DFT results

| crystal | symmetry | system | theory | binding energy below the Fermi energy [eV] | core-level shift [eV] | initial-state core-level shift [eV] | final-state contribution to the core-level shift [eV] |
|---|---|---|---|---|---|---|---|
| Ta4AlC3 | P63/mmc | C 1s core level, reference: graphite, in space group 194 | r2SCAN meta-GGA | 283.31 | -1.09 | 0.08 | -1.17 |